Q: What does DFT-r2SCAN give for As3P2SbY6 (C2/m)?
A: The interband part of Im ε(ω) at a photon energy of 3 eV is 9.6 and the interband part of Im ε(ω) at a photon energy of 5 eV is 9.1.

Task: estimate the DFT-r2SCAN result for Ag3AuSc4 (P4/mmm).
Answer: interband part of Im ε(ω) at a photon energy of 0.5 eV 70, interband part of Im ε(ω) at a photon energy of 0.75 eV 19, interband part of Im ε(ω) at a photon energy of 1 eV 7.9, interband part of Im ε(ω) at a photon energy of 1.25 eV 6.7, interband part of Im ε(ω) at a photon energy of 1.5 eV 7.1 and interband part of Im ε(ω) at a photon energy of 2 eV 5.4

Task: estimate the DFT-r2SCAN result for FeCo2 (Cmcm).
Answer: interband part of Im ε(ω) at a photon energy of 0.5 eV 40, interband part of Im ε(ω) at a photon energy of 0.75 eV 23, interband part of Im ε(ω) at a photon energy of 1 eV 16, interband part of Im ε(ω) at a photon energy of 1.25 eV 11, interband part of Im ε(ω) at a photon energy of 1.5 eV 12 and interband part of Im ε(ω) at a photon energy of 2 eV 15

Task: estimate the DFT-r2SCAN result for PtRh5Se8 (F-43m).
Answer: interband part of Im ε(ω) at a photon energy of 0.5 eV 54, interband part of Im ε(ω) at a photon energy of 0.75 eV 20, interband part of Im ε(ω) at a photon energy of 1 eV 11, interband part of Im ε(ω) at a photon energy of 1.25 eV 13, interband part of Im ε(ω) at a photon energy of 1.5 eV 16 and interband part of Im ε(ω) at a photon energy of 2 eV 18

Task: estimate the r2SCAN+rVV10 result for BiSb2Se4 (Cmcm).
Answer: interband part of Im ε(ω) at a photon energy of 0.5 eV 58, interband part of Im ε(ω) at a photon energy of 0.75 eV 31, interband part of Im ε(ω) at a photon energy of 1 eV 20, interband part of Im ε(ω) at a photon energy of 1.25 eV 24, interband part of Im ε(ω) at a photon energy of 1.5 eV 26 and interband part of Im ε(ω) at a photon energy of 2 eV 28

Q: What does DFT-r2SCAN give for Ag4Al7Ca3 (C2/m)?
A: The interband part of Im ε(ω) at a photon energy of 3 eV is 9.7 and the interband part of Im ε(ω) at a photon energy of 5 eV is 4.4.

Q: What does DFT-r2SCAN give for Fe3Rh (P4/mmm)?
A: The interband part of Im ε(ω) at a photon energy of 3 eV is 19 and the interband part of Im ε(ω) at a photon energy of 5 eV is 6.9.

Task: estimate the DFT-r2SCAN result for Ca5Cu2Sn (I4/mcm).
Answer: interband part of Im ε(ω) at a photon energy of 3 eV 6.6 and interband part of Im ε(ω) at a photon energy of 5 eV 4.4

Task: estimate the DFT-r2SCAN result for ScCu2Au8 (C2/m).
Answer: interband part of Im ε(ω) at a photon energy of 3 eV 11 and interband part of Im ε(ω) at a photon energy of 5 eV 6.3

Task: estimate the r2SCAN+rVV10 result for ordered Bi2Te2.5Se0.5 (C2/m).
Answer: interband part of Im ε(ω) at a photon energy of 0.5 eV 6.3, interband part of Im ε(ω) at a photon energy of 0.75 eV 15, interband part of Im ε(ω) at a photon energy of 1 eV 21, interband part of Im ε(ω) at a photon energy of 1.25 eV 30, interband part of Im ε(ω) at a photon energy of 1.5 eV 28 and interband part of Im ε(ω) at a photon energy of 2 eV 23

Task: estimate the DFT-r2SCAN result for AlHf2Si3 (Amm2).
Answer: interband part of Im ε(ω) at a photon energy of 3 eV 22 and interband part of Im ε(ω) at a photon energy of 5 eV 14

Q: What does DFT-r2SCAN give for LaPd6Al4 (P-6m2)?
A: The interband part of Im ε(ω) at a photon energy of 0.5 eV is 56, the interband part of Im ε(ω) at a photon energy of 0.75 eV is 49, the interband part of Im ε(ω) at a photon energy of 1 eV is 38, the interband part of Im ε(ω) at a photon energy of 1.25 eV is 30, the interband part of Im ε(ω) at a photon energy of 1.5 eV is 23 and the interband part of Im ε(ω) at a photon energy of 2 eV is 13.